First-principles data

Fe2Sr3O5Cl2 [I4/mmm] by DFT (PBE) → total spin moment 10.00 μB/formula unit